1. barium aluminum germanide BaAlGe (P-6m2), neutral vacant barium site (VBa), 24-atom cell: DFT (PBEsol) mean outward displacement of first-shell atoms from the defect site 0.024 Å, maximum displacement of a host atom from its unrelaxed position 0.067 Å
2. potassium ruthenium bromide K2RuBr6 (Fm-3m), neutral ruthenium-on-bromine antisite defect (RuBr), 36-atom cell: DFT (r2SCAN) mean outward displacement of first-shell atoms from the defect site -2.135 Å, maximum displacement of a host atom from its unrelaxed position 2.135 Å
3. hafnium zirconium titanium nitride Hf4ZrTiN6 (P3), neutral vacant nitrogen site (VN), 36-atom cell: DFT (r2SCAN) mean outward displacement of first-shell atoms from the defect site 0.029 Å, maximum displacement of a host atom from its unrelaxed position 0.078 Å
4. intermetallic Y5Rh2Sn (Fmmm), neutral vacant tin site (VSn), 32-atom cell: DFT (r2SCAN) mean outward displacement of first-shell atoms from the defect site 0.032 Å, maximum displacement of a host atom from its unrelaxed position 0.107 Å
5. Ge4Sb2Te7 (R-3m), neutral Ge vacancy (site 2 of 2), 52-atom cell: r2SCAN+rVV10 mean outward displacement of first-shell atoms from the defect site -0.010 Å, maximum displacement of a host atom from its unrelaxed position 0.364 Å
6. intermetallic La2YPt2 (P4/mbm), neutral yttrium-on-lanthanum antisite defect (YLa), 30-atom cell: DFT (r2SCAN) mean outward displacement of first-shell atoms from the defect site -0.067 Å, maximum displacement of a host atom from its unrelaxed position 0.086 Å
7. ordered Hg0.5Zn0.5Te (C222), neutral tellurium-on-zinc antisite defect (TeZn) (site 2 of 2), 24-atom cell: DFT (r2SCAN) mean outward displacement of first-shell atoms from the defect site 0.256 Å, maximum displacement of a host atom from its unrelaxed position 0.980 Å
8. pyrite copper disulfide, neutral vacant copper site (VCu), 24-atom cell: DFT (r2SCAN) mean outward displacement of first-shell atoms from the defect site 0.085 Å, maximum displacement of a host atom from its unrelaxed position 0.102 Å
9. calcium rhodium cobalt phosphide CaRhCoP2 (I-4m2), neutral cobalt-on-rhodium antisite defect (CoRh), 25-atom cell: DFT (r2SCAN) mean outward displacement of first-shell atoms from the defect site -0.101 Å, maximum displacement of a host atom from its unrelaxed position 0.101 Å
10. niobium tungsten telluride NbWTe4 (P-3m1), neutral vacant niobium site (VNb), 48-atom cell: r2SCAN+rVV10 mean outward displacement of first-shell atoms from the defect site 0.030 Å
11. Sr3AlO4H (I4/mcm), neutral vacant aluminum site (VAl), 36-atom cell: DFT (r2SCAN) mean outward displacement of first-shell atoms from the defect site 0.096 Å, maximum displacement of a host atom from its unrelaxed position 0.107 Å
12. GaAl7N7As (Pm), neutral Al vacancy (site 1 of 7), 32-atom cell: DFT (r2SCAN) mean outward displacement of first-shell atoms from the defect site 0.301 Å, maximum displacement of a host atom from its unrelaxed position 0.316 Å
13. Cd4Zn2S5Se (P3m1), neutral vacant cadmium site (VCd) (site 4 of 4), 36-atom cell: DFT (r2SCAN) mean outward displacement of first-shell atoms from the defect site -0.142 Å, maximum displacement of a host atom from its unrelaxed position 0.184 Å
14. BaAg10Zn2 (P-1), neutral Zn-on-Ag antisite (site 1 of 6), 26-atom cell: DFT (r2SCAN) mean outward displacement of first-shell atoms from the defect site -0.034 Å, maximum displacement of a host atom from its unrelaxed position 0.078 Å
15. intermetallic MgIr4NiGa2 (P4/mmm), neutral vacant gallium site (VGa) (site 2 of 2), 32-atom cell: DFT (r2SCAN) mean outward displacement of first-shell atoms from the defect site -0.001 Å, maximum displacement of a host atom from its unrelaxed position 0.049 Å
16. intermetallic LiZrRhSn (F-43m), neutral lithium-on-zirconium antisite defect (LiZr), 32-atom cell: DFT (r2SCAN) mean outward displacement of first-shell atoms from the defect site -0.116 Å, maximum displacement of a host atom from its unrelaxed position 0.299 Å
17. magnesium cadmium zinc oxide MgCdZn4O6 (P3), neutral cadmium-on-zinc antisite defect (CdZn) (site 2 of 2), 36-atom cell: DFT (r2SCAN) mean outward displacement of first-shell atoms from the defect site 0.180 Å, maximum displacement of a host atom from its unrelaxed position 0.199 Å
18. Pb6SnS3Se4 (P1), neutral sulfur-on-lead antisite defect (SPb) (site 1 of 6), 28-atom cell: DFT (PBEsol) mean outward displacement of first-shell atoms from the defect site 0.174 Å, maximum displacement of a host atom from its unrelaxed position 0.639 Å
19. Sn4BiTe5 (R-3m), neutral Sn vacancy (site 1 of 2), 30-atom cell: DFT (r2SCAN) mean outward displacement of first-shell atoms from the defect site 0.022 Å, maximum displacement of a host atom from its unrelaxed position 0.156 Å
20. hafnium zirconium nitride Hf3ZrN (Pm-3m), neutral vacant hafnium site (VHf), 35-atom cell: DFT (r2SCAN) mean outward displacement of first-shell atoms from the defect site 0.077 Å, maximum displacement of a host atom from its unrelaxed position 0.077 Å
21. CdZn3Se2Te2 (Pmm2), neutral Zn vacancy (next to 4 Se), 32-atom cell: DFT (r2SCAN) mean outward displacement of first-shell atoms from the defect site -0.034 Å, maximum displacement of a host atom from its unrelaxed position 0.128 Å
22. CdIn2SeTe3 (P1), neutral vacant indium site (VIn) (site 1 of 2), 35-atom cell: DFT (r2SCAN) mean outward displacement of first-shell atoms from the defect site -0.356 Å, maximum displacement of a host atom from its unrelaxed position 1.461 Å
23. SrNbO3 (R-3c), neutral O vacancy, 40-atom cell: DFT (r2SCAN) mean outward displacement of first-shell atoms from the defect site -0.047 Å, maximum displacement of a host atom from its unrelaxed position 0.217 Å
24. strontium copper nickel arsenide Sr2Cu3NiAs4 (P-4m2), neutral vacant arsenic site (VAs) (site 2 of 3), 30-atom cell: DFT (r2SCAN) mean outward displacement of first-shell atoms from the defect site 0.058 Å, maximum displacement of a host atom from its unrelaxed position 0.157 Å